Simulation summary

Task: estimate the r2SCAN+rVV10 result for GeS₃ (No. 62).
Answer: ρ 2.58 g cm⁻³, E_hull (compound itself excluded from the hull) 64 meV atom⁻¹ and atomization energy per atom 3.56 eV/atom
In the lab, GeS3 (amorphous) shows a density of 2.5 g/cm³.

Q: What does PBEsol+DMFT give for Cr₂Ga₂S₅ (No. 194)?
A: The long-time d-shell moment in the paramagnet (maximum over sites) is 3.887 μB and the largest instantaneous d-shell moment m_inst is 4.025 μB.

Task: estimate the HSE06+D3 result for SrTe₂O₆ (No. 146).
Answer: ρ 5.372 g cm⁻³, mean nearest-neighbor separation 1.981 Å, cell parameter a 5.959 Å, unit-cell edge length c 13.23 Å and mean Te–neighbor distance (3 nearest neighbors) 1.916 Å

Q: What does r2SCAN+rVV10 with HSE06 band edges give for F-43m SiGe(110) on P31c Si3N4(10-10)?
A: The valence band discontinuity ΔE_v (positive if higher in SiGe) is 2.23 eV and the conduction band discontinuity ΔE_c (positive if higher in SiGe) is -2.91 eV.

Q: What does M06-SX give for CaZrN₂ (No. 166) (at 8 GPa)?
A: The theoretical energy band gap is 1.61 eV.

Q: What does HSE06 give for Gd2RuO6 (C2/c)?
A: The theoretical minimum direct energy gap is 2.22 eV.

Q: What does r2SCAN0 give for C₅H₁₃N₃O₃ (No. 2) (-2% biaxial strain in the (001) plane)?
A: The theoretical E_g^dir is 6.828 eV.

Q: What does r2SCAN give for FrCuInF6 (Imma)?
A: The m_e* along a is 3.7 m_e, the m_e*[001] is 25 m_e and the effective mass of electrons along the crystallographic b axis is 26 m_e.